Calculated properties

In8PdY2 (No. 123)
functional: r2SCAN meta-GGA
reflectance (450 nm): 67 %
reflectance (550 nm): 67 %
reflectance (633 nm): 67 %
reflectance (650 nm): 67 %

GeLa2Rh3Si4 (No. 115)
functional: r2SCAN meta-GGA
reflectance (450 nm): 46 %
reflectance (550 nm): 46 %
reflectance (633 nm): 52 %
reflectance (650 nm): 55 %

Al2Au8Si (No. 71)
functional: r2SCAN meta-GGA
reflectance (450 nm): 61 %
reflectance (550 nm): 64 %
reflectance (633 nm): 66 %
reflectance (650 nm): 66 %

SiTeTi (No. 129)
functional: r²SCAN+rVV10
reflectance (450 nm): 42 %
reflectance (550 nm): 43 %
reflectance (633 nm): 46 %
reflectance (650 nm): 45 %

In3La4Pd (No. 123)
functional: r2SCAN meta-GGA
reflectance (450 nm): 53 %
reflectance (550 nm): 60 %
reflectance (633 nm): 58 %
reflectance (650 nm): 57 %

Heusler Pd2TiAl (Fm-3m)
functional: r2SCAN meta-GGA
reflectance (450 nm): 40 %
reflectance (550 nm): 46 %
reflectance (633 nm): 46 %
reflectance (650 nm): 47 %

RhRuZr2 (No. 123)
functional: r2SCAN meta-GGA
reflectance (450 nm): 43 %
reflectance (550 nm): 44 %
reflectance (633 nm): 51 %
reflectance (650 nm): 52 %

YNpAs2 (P4/mmm)
functional: r2SCAN meta-GGA
reflectance (450 nm): 34 %
reflectance (550 nm): 33 %
reflectance (633 nm): 33 %
reflectance (650 nm): 33 %

Hf2PtZn (No. 123)
functional: r2SCAN meta-GGA
reflectance (450 nm): 46 %
reflectance (550 nm): 56 %
reflectance (633 nm): 58 %
reflectance (650 nm): 58 %

FeV (No. 221)
functional: r2SCAN meta-GGA
reflectance (450 nm): 52 %
reflectance (550 nm): 46 %
reflectance (633 nm): 47 %
reflectance (650 nm): 48 %

Ga3Rh2Ru (No. 164)
functional: r2SCAN meta-GGA
reflectance (450 nm): 47 %
reflectance (550 nm): 47 %
reflectance (633 nm): 46 %
reflectance (650 nm): 45 %

CaO12Pd3V4 (No. 148)
functional: r²SCAN+U
reflectance (450 nm): 25 %
reflectance (550 nm): 26 %
reflectance (633 nm): 25 %
reflectance (650 nm): 26 %

CPS2Y4 (No. 10)
functional: r2SCAN meta-GGA
reflectance (450 nm): 26 %
reflectance (550 nm): 29 %
reflectance (633 nm): 26 %
reflectance (650 nm): 26 %

Cu2InTi (No. 194)
functional: r2SCAN meta-GGA
reflectance (450 nm): 44 %
reflectance (550 nm): 51 %
reflectance (633 nm): 49 %
reflectance (650 nm): 50 %

Mg3Sn5 (No. 65)
functional: r2SCAN meta-GGA
reflectance (450 nm): 80 %
reflectance (550 nm): 79 %
reflectance (633 nm): 82 %
reflectance (650 nm): 83 %

Ni4ScTi3 (No. 166)
functional: r2SCAN meta-GGA
reflectance (450 nm): 47 %
reflectance (550 nm): 44 %
reflectance (633 nm): 44 %
reflectance (650 nm): 46 %

Sc4Ni2PtZn (R-3m)
functional: r2SCAN meta-GGA
reflectance (450 nm): 38 %
reflectance (550 nm): 38 %
reflectance (633 nm): 44 %
reflectance (650 nm): 46 %

Sc6NiSb2 (P-62m)
functional: r2SCAN meta-GGA
reflectance (450 nm): 41 %
reflectance (550 nm): 40 %
reflectance (633 nm): 40 %
reflectance (650 nm): 41 %

Ag6AlGa2 (No. 2)
functional: r2SCAN meta-GGA
reflectance (450 nm): 73 %
reflectance (550 nm): 74 %
reflectance (633 nm): 75 %
reflectance (650 nm): 75 %

Au4Ca2Ga3Sc (No. 115)
functional: r2SCAN meta-GGA
reflectance (450 nm): 60 %
reflectance (550 nm): 60 %
reflectance (633 nm): 62 %
reflectance (650 nm): 62 %

In10GaSn4 (I4/m)
functional: r2SCAN meta-GGA
reflectance (450 nm): 76 %
reflectance (550 nm): 64 %
reflectance (633 nm): 69 %
reflectance (650 nm): 71 %

AgAs3Cu4Sr2 (No. 115)
functional: r2SCAN meta-GGA
reflectance (450 nm): 40 %
reflectance (550 nm): 41 %
reflectance (633 nm): 48 %
reflectance (650 nm): 46 %

La12Ni6Si (No. 204)
functional: r2SCAN meta-GGA
reflectance (450 nm): 52 %
reflectance (550 nm): 55 %
reflectance (633 nm): 57 %
reflectance (650 nm): 58 %

CuGaLaPt2 (No. 119)
functional: r2SCAN meta-GGA
reflectance (450 nm): 51 %
reflectance (550 nm): 50 %
reflectance (633 nm): 50 %
reflectance (650 nm): 50 %

AlAu4 (No. 198)
functional: r2SCAN meta-GGA
reflectance (450 nm): 66 %
reflectance (550 nm): 68 %
reflectance (633 nm): 70 %
reflectance (650 nm): 70 %

Ru4ScSn3 (No. 139)
functional: r2SCAN meta-GGA
reflectance (450 nm): 43 %
reflectance (550 nm): 48 %
reflectance (633 nm): 48 %
reflectance (650 nm): 48 %

BaGa2Mg2Sr2 (No. 166)
functional: r2SCAN meta-GGA
reflectance (450 nm): 49 %
reflectance (550 nm): 51 %
reflectance (633 nm): 55 %
reflectance (650 nm): 56 %

NbRuPtGa (I-4m2)
functional: r2SCAN meta-GGA
reflectance (450 nm): 56 %
reflectance (550 nm): 55 %
reflectance (633 nm): 53 %
reflectance (650 nm): 53 %

BaCuGa3 (No. 63)
functional: r2SCAN meta-GGA
reflectance (450 nm): 50 %
reflectance (550 nm): 52 %
reflectance (633 nm): 57 %
reflectance (650 nm): 58 %

Cu2IrIn (P4/mmm)
functional: r2SCAN meta-GGA
reflectance (450 nm): 53 %
reflectance (550 nm): 51 %
reflectance (633 nm): 56 %
reflectance (650 nm): 57 %

Hf3N8NbSc3 (No. 166)
functional: r2SCAN meta-GGA
reflectance (450 nm): 32 %
reflectance (550 nm): 16 %
reflectance (633 nm): 6 %
reflectance (650 nm): 4 %

Heusler Co2GaTi
functional: r2SCAN meta-GGA
reflectance (450 nm): 53 %
reflectance (550 nm): 49 %
reflectance (633 nm): 48 %
reflectance (650 nm): 48 %